* Y6SbTe5 (C2/m, no. 12): r2SCAN+rVV10 minimum Y–Sb interatomic distance 3.00 Å, minimum Y–Te interatomic distance 3.07 Å
* C7H8ClCuN3O2 (P-1): r2SCAN+rVV10 minimum N–H interatomic distance 1.04 Å, minimum C–H interatomic distance 1.08 Å, minimum C–O interatomic distance 1.23 Å, minimum C–N interatomic distance 1.28 Å, minimum Cu–O interatomic distance 1.94 Å, minimum Cu–Cl interatomic distance 2.29 Å
* Cu2PdGeS4 (I-42m, no. 121): r²SCAN minimum Ge–S interatomic distance 2.24 Å, minimum Cu–S interatomic distance 2.29 Å, minimum Pd–S interatomic distance 2.38 Å
* Ba4PtO6 (R-3c, no. 167): r²SCAN minimum Pt–O interatomic distance 2.09 Å, minimum Ba–O interatomic distance 2.62 Å
* K3Ce2HfSe6 (C2/m): r2SCAN+rVV10 minimum Hf–Se interatomic distance 2.74 Å, minimum Ce–Se interatomic distance 2.98 Å, minimum K–Se interatomic distance 3.21 Å
* RbAg2CuBr4 (Pmn21, no. 31): r2SCAN+rVV10 minimum Cu–Br interatomic distance 2.41 Å, minimum Ag–Br interatomic distance 2.69 Å, minimum Rb–Br interatomic distance 3.29 Å
* TaMnNiPt (Pmmm, no. 47): r²SCAN minimum Ni–Pt interatomic distance 2.66 Å, minimum Ta–Mn interatomic distance 2.66 Å
* CaLa2Ag3 (P4/mmm): r²SCAN minimum Ca–Ag interatomic distance 3.24 Å, minimum La–Ag interatomic distance 3.26 Å
* MnRhPdGa (I-4m2, no. 119): r²SCAN minimum Mn–Pd interatomic distance 2.65 Å, minimum Mn–Rh interatomic distance 2.65 Å, minimum Rh–Ga interatomic distance 2.65 Å
* Li3GdP2 (P-3m1, no. 164): r²SCAN minimum Li–P interatomic distance 2.48 Å, shortest Li–Li bond length 2.57 Å, minimum Gd–P interatomic distance 2.92 Å
* SrIr2Zn3 (P6/mmm, no. 191): r²SCAN minimum Ir–Zn interatomic distance 2.55 Å, minimum Sr–Ir interatomic distance 2.97 Å
* TiNb2Ru5B2 (P4/mbm, no. 127): r²SCAN minimum Ru–B interatomic distance 2.17 Å, minimum Ti–Ru interatomic distance 2.59 Å, minimum Nb–B interatomic distance 2.63 Å